Calculated properties

Task: estimate the r2SCAN+rVV10 with HSE06 band edges result for Ge at the As position in InAsS3 (No. 62) (remark: further charges may be stable).
Answer: no-phonon line energy for electron trapping by the defect in charge state 0 0.96 eV, Franck-Condon shift dFC for capture of an electron by a center of charge 0 0.54 eV, mean phonon energy ħω for electron capture at q = 0 27 meV, lower limit of the Huang-Rhys parameter for electron capture at q = 0 20.3, classical ΔEb for nonradiative electron capture at charge 0 0.08 eV and luminescence band maximum for radiative capture of an electron by the defect with charge 0 0.41 eV

Task: estimate the r2SCAN with HSE06 band edges result for Mg at the In position in Sr2InTaO6 (strontium indium tantalum oxide) (No. 12) (remark: further charges may be stable).
Answer: no-phonon line energy for electron trapping by the defect in charge state 0 4.76 eV, Franck-Condon shift dFC for capture of an electron by a center of charge 0 1.27 eV, mean phonon energy ħω for electron capture at q = 0 49 meV, lower limit of the Huang-Rhys parameter for electron capture at q = 0 26.0, classical ΔEb for nonradiative electron capture at charge 0 2.39 eV and luminescence band maximum for radiative capture of an electron by the defect with charge 0 3.49 eV

Q: What does r2SCAN with HSE06 band edges give for Cl at the O position in Li2O2 (lithium oxide) (No. 12)?
A: The zero-phonon line for hole capture in charge state -1 is 2.63 eV.

Q: What does DFT-HSE06 give for Cl at the O position in rutile (TiO2) (remark: further charges may be stable)?
A: The zero-phonon line for hole capture in charge state 0 is 3.15 eV, the relaxation energy for hole capture in charge state 0 is 0.80 eV, the ⟨ħω⟩ (h⁺ capture, initial q = 0) is 82 meV, the lower bound to the Huang-Rhys S factor for hole capture at a centre in charge state 0 is 9.8, the classical activation energy for non-radiative capture of a hole by the defect with charge 0 is 1.73 eV and the PL peak position for radiative hole capture by the 0 charge state is 2.35 eV.

Task: estimate the r2SCAN with HSE06 band edges result for an O vacancy in Ca3Zn3Te2O12 garnet (remark: further charges may be stable).
Answer: no-phonon line energy for electron trapping by the defect in charge state +2 2.20 eV, Franck-Condon shift dFC for capture of an electron by a center of charge +2 1.29 eV, mean phonon energy ħω for electron capture at q = +2 46 meV, lower limit of the Huang-Rhys parameter for electron capture at q = +2 28.1, classical ΔEb for nonradiative electron capture at charge +2 0.16 eV and luminescence band maximum for radiative capture of an electron by the defect with charge +2 0.91 eV

Task: estimate the r2SCAN with HSE06 band edges result for an O vacancy in ordered Ba0.5Sr0.5O (No. 166) (remark: further charges may be stable).
Answer: zero-phonon line for hole capture in charge state +1 2.60 eV, relaxation energy for hole capture in charge state +1 0.68 eV, ⟨ħω⟩ (h⁺ capture, initial q = +1) 40 meV, lower bound to the Huang-Rhys S factor for hole capture at a centre in charge state +1 17.2, classical activation energy for non-radiative capture of a hole by the defect with charge +1 1.34 eV and PL peak position for radiative hole capture by the +1 charge state 1.92 eV

Q: What does r2SCAN+rVV10 with HSE06 band edges give for Co on Cd's site in CdS (P63mc) (site 2b at 1/3 2/3 0.17) (remark: further charges may be stable)?
A: The no-phonon line energy for electron trapping by the defect in charge state +1 is 1.94 eV, the Franck-Condon shift dFC for capture of an electron by a center of charge +1 is 0.19 eV, the mean phonon energy ħω for electron capture at q = +1 is 36 meV, the lower limit of the Huang-Rhys parameter for electron capture at q = +1 is 5.4, the classical ΔEb for nonradiative electron capture at charge +1 is 3.94 eV and the luminescence band maximum for radiative capture of an electron by the defect with charge +1 is 1.75 eV.

Task: estimate the r2SCAN+rVV10 with HSE06 band edges result for the Cl self-interstitial in CdCON2H4Cl2 (No. 2).
Answer: no-phonon line energy for electron trapping by the defect in charge state 0 3.55 eV, Franck-Condon shift dFC for capture of an electron by a center of charge 0 2.17 eV, luminescence band maximum for radiative capture of an electron by the defect with charge 0 1.39 eV and PL band width W(300 K) for electron capture by the 0 state 0.95 eV

Task: estimate the r2SCAN with HSE06 band edges result for Nb at the Hf position in Mg2HfO4 (magnesium hafnium oxide) (No. 12).
Answer: zero-phonon line for hole capture in charge state 0 3.54 eV, relaxation energy for hole capture in charge state 0 1.26 eV, ⟨ħω⟩ (h⁺ capture, initial q = 0) 70 meV, lower bound to the Huang-Rhys S factor for hole capture at a centre in charge state 0 17.8 and PL peak position for radiative hole capture by the 0 charge state 2.28 eV

Task: estimate the r2SCAN with HSE06 band edges result for the O self-interstitial in In2MoO6 (indium molybdenum oxide) (No. 136) (remark: further charges may be stable).
Answer: zero-phonon line for hole capture in charge state -2 1.63 eV and classical activation energy for non-radiative capture of a hole by the defect with charge -2 0.09 eV

Task: estimate the r2SCAN with HSE06 band edges result for an O vacancy in Ba2HfO4 (barium hafnium oxide) (No. 139) (Wyckoff position 4e at (0, 0, 0.16)) (remark: further charges may be stable).
Answer: zero-phonon line for hole capture in charge state +1 2.81 eV, relaxation energy for hole capture in charge state +1 0.75 eV, ⟨ħω⟩ (h⁺ capture, initial q = +1) 44 meV, lower bound to the Huang-Rhys S factor for hole capture at a centre in charge state +1 17.0, classical activation energy for non-radiative capture of a hole by the defect with charge +1 1.42 eV and PL peak position for radiative hole capture by the +1 charge state 2.06 eV

Q: What does r2SCAN with HSE06 band edges give for S on B's site in CaB4S7 (Pmn21) (site 4b at 0.12 0.67 0.37) (remark: further charges may be stable)?
A: The no-phonon line energy for electron trapping by the defect in charge state 0 is 2.13 eV, the Franck-Condon shift dFC for capture of an electron by a center of charge 0 is 0.72 eV, the mean phonon energy ħω for electron capture at q = 0 is 38 meV, the lower limit of the Huang-Rhys parameter for electron capture at q = 0 is 19.0, the classical ΔEb for nonradiative electron capture at charge 0 is 0.68 eV and the luminescence band maximum for radiative capture of an electron by the defect with charge 0 is 1.40 eV.